- Sc6Ir5 [Immm]: r²SCAN bulk modulus B 149 GPa
- K8Rh3O8 [C2/m]: r²SCAN calculated band gap of the insulating spin channel 1.46 eV
- BaGa [I4/mmm], neutral interstitial C atom, 64-atom supercell, Ba-rich conditions: GGA-PBEsol E_form 1.51 eV
- Ca2Co5B4 [Fmmm]: r²SCAN unscreened Drude plasma energy 2.94 eV, minimum unscreened ħω_p over polarizations 2.70 eV, lowest plasmon energy 16.41 eV, solar absorptance αs (opaque) 48 %, visible transmittance T_vis at a film thickness of 10 nm 30 %, width of the hyperbolic region 0.00 eV
- yttrium monotelluride [P-6m2]: r2SCAN+rVV10 calculated E_gap 0.00 eV [experiment: YTe (Fm-3m): band gap = 0 eV (a metal, no gap)]
- Cd7Se6Te [C2/m]: GGA-PBEsol E_f -0.43 eV/atom
- ZrV3P2 [I4mm]: LAK density of electronic states g(E) within roughly 0.2 eV on either side of the Fermi level 0.705 states/eV per atom
- Ti5WO13 [P-1]: HSE calculated E_gap 3.54 eV
- SrCaWO5 [P1]: r²SCAN a 4.411 Å, lattice constant b 5.747 Å, cell length c 6.144 Å, mass density 5.013 g cm⁻³, nearest-neighbor distance averaged over all atoms 1.986 Å
- C22H20N2O8 [P-1]: r2SCAN+rVV10 elastic stiffness constant C44 11.6 GPa, elastic stiffness constant C55 10.8 GPa, elastic stiffness constant C66 12.0 GPa, elastic stiffness constant C14 -4.5 GPa, elastic stiffness constant C15 -1.5 GPa, elastic stiffness constant C16 -5.4 GPa
- CsPm(SeO4)2 [P-3]: r²SCAN CBM effective mass 0.63 mₑ
- Sc2VFe3 [P63/mmc]: r2SCAN + spin-orbit coupling orbital moment per Sc atom (M ∥ c) -0.003 μB, orbital moment per V atom (M ∥ c) -0.016 μB, orbital contribution to the V magnetic moment with spins oriented along the a axis -0.025 μB
- Mn2VSbO6 [P21/c]: r2SCAN+U dω_max/dP 4.3 cm-1/GPa, −∂ln ν/∂ln V for the topmost phonon mode 1.11, lowest mode gamma of vibrations at 50 cm-1 or higher 0.02, volumetric elastic modulus 186 GPa
- Ba3Zn2As4 [C2/m], holes: HSE06 + spin-orbit coupling thermopower at 900 K for a doping level of 1e+18 cm⁻³ -12 μV/K, thermopower at 900 K for a doping level of 1e+19 cm⁻³ -7 μV/K, thermopower at 900 K for a doping level of 1e+20 cm⁻³ 37 μV/K, thermopower at 900 K for a doping level of 1e+21 cm⁻³ 32 μV/K
- LaNiF5 [C2/c]: r2SCAN+U modulus of elasticity in shear 26.3 GPa, Young's modulus of elasticity 71.5 GPa, ν 0.36, mass density 4.35 g cm⁻³, bulk modulus −V(∂P/∂V) 82.0 GPa, universal anisotropy index A^U 6.6
- potassium graphite (KC8): r²SCAN visible transmittance T_vis at a film thickness of 10 nm 95 %, width of the hyperbolic region 1.04 eV, mean ε2 over 800–2500 nm (interband only, no Drude term) 3.1
- La3CuSiS7 [P63]: r²SCAN La c-axis RMS displacement at 298 K 0.089 Å, root-mean-square displacement of lanthanum perpendicular to the c axis at 298 K 0.083 Å, Cu c-axis RMS displacement at 298 K 0.135 Å, root-mean-square displacement of copper perpendicular to the c axis at 298 K 0.093 Å, Si c-axis RMS displacement at 298 K 0.077 Å, root-mean-square displacement of silicon perpendicular to the c axis at 298 K 0.086 Å
- ye'elimite (tetracalcium trialuminate sulfate) [I-43m]: r²SCAN bulk modulus B 94 GPa
- Sc5SiTe5(001) [C2/m]: r²SCAN surface formation energy 0.52 J/m²
- phenyl cyanide [Pc]: r2SCAN+rVV10 shifted to the HSE06 gap photon energy hν at the 1 per micron onset of direct absorption 4.59 eV, calculated onset energy in excess of the band gap Eg 0.14 eV, photon energy hν at the 10 per micron onset of direct absorption 4.71 eV, linear absorption coefficient (direct transitions, 589 nm) 0.00 per μm, ideal solar cell efficiency η (thickness L = 0.5 μm, direct absorption) 0.0 %
- nickel metasilicate [C2/c]: r2SCAN+U energy above the convex hull 22 meV per atom, mass density 4.17 g cm⁻³
- C4H7O3N [Pc]: r2SCAN+rVV10 calculated E_gap 5.36 eV
- ErNiBC [P4/nmm]: r²SCAN NN B–C separation 1.49 Å, NN Ni–B separation 2.08 Å, NN Er–C separation 2.39 Å
- CaFe2(CO3)4 [P-1]: r²SCAN modulus of elasticity in shear 37 GPa, Young's modulus of elasticity 95 GPa